Computed values

We ran G0W0+BSE on Mg2O4Si (P-3m1) and found that its binding energy of the lowest direct exciton is 0.769 eV and its refractive index at 589 nm with excitons is 1.668. As measured, Mg2O4Si (forsterite) has a refractive index of 1.67 (at 589 nm, single value for birefringent crystal).

We ran HSE06+BSE on Bi2K3LuO8 (P-3m1) (remark: doubtful) and found that its binding energy of the lowest direct exciton is 1.194 eV and its energy of the lowest bright exciton is 1.843 eV.

We ran G0W0+BSE on B-O5Ta2 (C2/c) and found that its binding energy of the lowest direct exciton is 0.610 eV, its energy of the lowest bright exciton is 4.240 eV and its refractive index at 589 nm with excitons is 2.346. Measurements on O5Ta2 (phase not stated) find a refractive index of 2.27 (at 488 nm).

We ran HSE06+BSE on Sr2SH2 (P-3m1) (+2.25% shear strain between [1-100] and [0001]) and found that its binding energy of the lowest direct exciton is 0.674 eV, its energy of the lowest bright exciton is 3.318 eV, its onset of strong absorption (10 per μm) is 3.251 eV, its reflectance at 589 nm is 15.02 % and its refractive index at 589 nm is 2.265.

When wolframite-type ScTaO4 (P2/c) (+2.4% uniaxial strain along [010]) is calculated with G0W0+BSE, the binding energy of the lowest direct exciton is 0.644 eV, the energy of the lowest bright exciton is 5.871 eV and the refractive index at 589 nm with excitons is 2.201.

We ran G0W0+BSE on FNaO4SZn (C2/c) and found that its binding energy of the lowest direct exciton is 1.345 eV and its refractive index at 589 nm with excitons is 1.579.

We ran G0W0+BSE on Al2SeSCl2 (Pm) (-2.4% uniaxial strain along [010]) and found that its binding energy of the lowest direct exciton is 0.502 eV, its reflectance at 589 nm is 11.32 % and its refractive index at 589 nm is 2.014.

We ran HSE06+BSE on Li3AgCl4 (I-42m) and found that its binding energy of the lowest direct exciton is 1.281 eV, its energy of the lowest bright exciton is 3.830 eV and its refractive index at 589 nm with excitons is 1.828.

When BeLiVO4 (I-4) (+2.25% biaxial strain in the (100) plane, other dimensions held) is calculated with HSE06+BSE, the binding energy of the lowest direct exciton is 2.204 eV, the energy of the lowest bright exciton is 3.461 eV and the refractive index at 589 nm with excitons is 1.946.

We ran HSE06+BSE on BClBrI (P21/m) and found that its binding energy of the lowest direct exciton is 2.571 eV and its energy of the lowest bright exciton is 3.164 eV.

When CsHBr2 (I4/mcm) (+0.75% shear strain between [110] and [001]) is calculated with HSE06+BSE, the binding energy of the lowest direct exciton is 0.842 eV and the refractive index at 589 nm with excitons is 1.853.

When Br3HSn (P63) is calculated with HSE06+BSE, the binding energy of the lowest direct exciton is 1.553 eV, the energy of the lowest bright exciton is 2.934 eV and the refractive index at 589 nm with excitons is 1.981.